YHf2TaO8 (space group #119) / DFT (r2SCAN) / unit cell volume: 324.3 Å³ / number of formula units Z: 2
FeCoMnNi (space group #99) / DFT (PBE) / unit-cell volume (Z = 1): 47.60 Å³
Ga2SeS (space group P3m1) / PBE+D3(BJ) / cell volume (8 atoms): 182.9 Å³ / volume per atom: 22.87 Å³
Ti2Ru4AgAl3 (space group P4mm) / DFT (PBEsol) / volume of the conventional unit cell: 141.4 Å³ / number of atoms in the cell: 10
Zn3SeTe2 (space group #9) / DFT-LDA / volume of the unit cell: 609.3 Å³ / number of formula units Z: 4
molybdenum triselenide (space group #204) / PET-OMAD-S (machine-learned potential) / unit cell volume: 679.0 Å³ / number of formula units Z: 8
ScRhCu2 (space group I4/mmm) / r²SCAN-L / unit cell volume: 113.8 Å³ / number of formula units Z: 2
ZnInNO (space group #26) / r²SCAN+D4 / unit cell volume: 108.4 Å³ / number of atoms in the cell: 8
vacancy-ordered double perovskite rubidium hexachlorotitanate(IV) / r²SCAN+D3(BJ) / conventional cell volume (Z = 4): 963.5 Å³
CaZn12 (space group #139) / DFT (r2SCAN) / conventional cell volume (Z = 2): 399.1 Å³
Li4BiInO6 (space group #5) / DFT (r2SCAN) / cell volume V (24 atoms): 251.5 Å³
LiAgH2 (space group I41/amd) / DFT-LDA / unit cell volume (Z = 4): 136.9 Å³